DFT results

At the r²SCAN level, Li$_2$B$_6$C$_{15}$N$_3$ (P$\bar{6}$2m, no. 189) shows a unit cell volume (Z = 1) of 249.3 Å³. According to r²SCAN, Al$_4$Zr$_{12}$N$_9$ (P$\bar{6}$2m, no. 189) has a volume of the conventional unit cell of 353.5 Å³, a number of atoms in the cell of 25 and a volume per atom of 14.14 Å³. At the PET-OMAD-S+D3(BJ) (machine-learned potential) level, Mg$_2$SnSiN$_4$ (I$\bar{4}$, no. 82) shows a conventional cell volume (16 atoms) of 191.8 Å³. At the PBE level, SnGeSiO$_6$ (P2, no. 3) shows a volume of the conventional unit cell (Z = 1) of 160.1 Å³. According to r²SCAN+rVV10, SrMgAsBr (R$\bar{3}$m, no. 166) has a unit-cell volume (hexagonal axes, 24 atoms) of 693.1 Å³ and a volume per atom of 28.88 Å³. According to HSE06, Pd3Cd (Pm-3m) has a conventional cell volume (4 atoms) of 64.29 Å³ and a volume per atom of 16.07 Å³. At the r²SCAN level, SrRuSbF (P4/nmm, no. 129) shows a unit cell volume (Z = 2) of 163.8 Å³. At the r²SCAN level, alpha-zinc pyrovanadate shows a unit cell volume (44 atoms) of 579.9 Å³.